DFT results

## triclinic Pt<sub>2</sub>Nb<sub>8</sub>Ta<sub>3</sub> [#2]
r2SCAN results
shortest Ta–Nb bond length: 2.77 Å
shortest Nb–Nb distance: 2.78 Å
shortest Nb–Pt bond length: 2.79 Å

## SiC [Cmmm]
GFN1-xTB (tight binding) results
frequency of the lowest Γ-point optical mode (negative values denote imaginary frequencies): 243.2 1/cm

## Mg4Rh5Zn [P4/mmm]
r2SCAN results
unscreened free-electron (Drude) plasma energy: 6.71 eV
minimum Drude plasma frequency over polarization directions: 6.08 eV
lowest plasmon frequency: 15.28 eV
−ε′/ε″ (633 nm): 0.45
solar absorptance at zero transmittance: 32 %
T<sub>lum</sub> (film thickness 10 nm): 37 %

## orthorhombic Ga<sub>8</sub>Cu<sub>3</sub>Ca<sub>3</sub> [#71]
r2SCAN results
g(E<sub>F</sub>): 0.25 per eV per atom

## ZrS2 [P63mc], interstitial H, in the growth that favours it most
r²SCAN+rVV10 with HSE06 band edges results
remark: further charges may be stable
formation energy in the +1 charge state with the Fermi level at the valence band maximum: -0.15 eV
formation energy in the -1 charge state with the Fermi level at the valence band maximum: 3.24 eV

## PbHfO3/Ba0.5Pb0.5SnO3 on Ba0.5Pb0.5SnO3(001)
a dielectric-dependent hybrid + spin-orbit coupling results
remark: this method failed a lab check: barrier for electrons
conduction band offset of the second layer with respect to the first layer: -1.393 eV

## tetragonal AlP [#136], +3% equibiaxial strain in (100)
PBEsol results
remark: doubtful
⟨ε<sub>∞</sub>⟩: 8.320
polarization-averaged long-wavelength refractive index: 2.884
measured: unstrained AlP (F-43m): refractive index = 3.027 (at 506 nm, at the band gap energy); unstrained AlP (sphalerite, F-43m): electronic permittivity = 7.5 (derived from refractive index measurements)

## rhombohedral Ni<sub>3</sub>Cu<sub>2</sub>Ge<sub>2</sub>(10-11) [#166], 10.1 Å thick
PBEsol results
theoretical E<sub>gap</sub>: 0.0 eV

## trirutile NiSb<sub>2</sub>O<sub>6</sub>, nickel 2p3/2 core state
HSE06 results
core-electron binding energy (CEBE) measured from the VB top: 851.19 eV

## monoclinic Y<sub>4</sub>N<sub>2</sub>STe<sub>2</sub> [#12], uniaxial strain ∥ [001]: -0.8%
PBEsol results
cell volume per atom: 23 A^3/atom

## trigonal RhBaAsO<sub>6</sub> [#149], lattice fixed to that of BaRhSbO<sub>6</sub>
PBEsol results
remark: without LO-TO splitting
highest-frequency Γ mode without LO–TO splitting: 651 1/cm

## orthorhombic Ca<sub>2</sub>GeTe<sub>3</sub> [#71]
r²SCAN+rVV10 results
bulk modulus B: 45 GPa

## double perovskite NbYBa<sub>2</sub>O<sub>6</sub>, +2.4% equibiaxial strain in (001)
PBEsol results
remark: doubtful
CBM effective mass: 0.69 m0

## tetragonal PdMoTa<sub>2</sub> [#123]
r2SCAN results
imaginary part of the interband dielectric function at 3 eV: 21
imaginary part of the interband dielectric function at 5 eV: 15

## LuMo2O7F [P2/c]
r2SCAN results
5d orbital population per Lu atom (occupied states): 1.0
band center ε_5d − E<sub>VBM</sub> of occupied Lu states: -3.27 eV
4f orbital population per Lu atom (occupied states): 14
band center ε_4f − E<sub>VBM</sub> of occupied Lu states: -1.31 eV
4d orbital population per Mo atom (occupied states): 3.3
band center ε_4d − E<sub>VBM</sub> of occupied Mo states: -3.89 eV

## monoclinic MgSiP<sub>2</sub>O<sub>8</sub> [#12]
r2SCAN results
remark: without LO-TO splitting
highest-frequency Γ mode without LO–TO splitting: 1258 1/cm